First-principles data

Cs2BeS2 in P21/c by r2SCAN+rVV10 => main component V_zz of the EFG tensor at Be 0.98 ×10²¹ V/m², η_Q(Be) 0.36, absolute value of the nuclear quadrupole coupling constant of beryllium 1.25 MHz, highest Be NQR frequency 0.641 MHz
film of tetragonal MoO₂(100) on monoclinic ZnWO₄(010) by r2SCAN+rVV10 => minimum atom–atom distance between film and substrate 1.87 Å, interface dipole Δ 1.18 eV
Sr₂FeO₃Cl in P4/nmm, #129 by r2SCAN+U => electron density-of-states effective mass 18 m_e, conduction band effective density of states N_c at 300 K 1.9e+21 cm^-3, energy separation to the next conduction band of the same spin 0.00 eV, hole effective mass 1.2 m_e, m*_DOS,h 4.1 m_e, effective density of states in the valence band at 300 K 2.1e+20 cm^-3
Sc₄Bi₂O (scandium bismuth oxide) in I4/mmm, #139 by DFT (r2SCAN) => hyperbolic window width ΔE 0.00 eV, chroma 6, lightness L* 64, CIE a* -1, b* -6, lowest plasma energy E_p over electric-field directions 1.65 eV
LaTcRhSi2 in I-4m2 by DFT (r2SCAN) => bare intraband plasma frequency ħω_p 3.58 eV, lowest of the three principal unscreened plasma energies 2.84 eV, ħω of the lowest plasmon 15.50 eV, solar-weighted absorptance of an optically thick sample 50 %, luminous transmittance of a 10 nm thick film 24 %, hyperbolic window width 0.00 eV
Ti-Fe-Sn compound TiFe₄Sn in F4̄3m, #216 by DFT (r2SCAN) => magnetic moment 1.35 μB per atom
film of fluorite CaF₂(110) on cubic CdSe(110) by r2SCAN+rVV10 => work of separation 0.31 J m⁻², minimum atom–atom distance between film and substrate 2.26 Å, interface dipole Δ -1.06 eV
Cu₂TaF₈ (copper tantalum fluoride) in P3̄m1, #164 by r2SCAN+U => interband contribution to ε_2 at 0.5 eV 0.00, interband contribution to ε_2 at 0.75 eV 0.00, interband contribution to ε_2 at 1 eV 0.00, interband contribution to ε_2 at 1.25 eV 0.00, interband contribution to ε_2 at 1.5 eV 0.02, interband contribution to ε_2 at 2 eV 0.11
ScInTe₂ (scandium indium telluride) in R3̄m, #166 by hybrid DFT (HSE06) => theoretical energy band gap 0.00 eV
NbSn2S6 in R-3, sheet, 2 layers by r2SCAN+D3(BJ) => cleavage energy 0.24 J m⁻²
K6BaBr8 in Fm-3m by hybrid DFT (HSE06) => theoretical energy band gap 5.76 eV
TaAs (tantalum arsenide) in I4₁md, #109 by DFT (r2SCAN) => magnetic moment 0.00 μB per atom